Computed values

crystal, space group, functional, E_f [eV per atom]
trigonal Co₂Ni₆Cu₂H₅, "P3̄m1, No. 164", DFT (r2SCAN), 0.0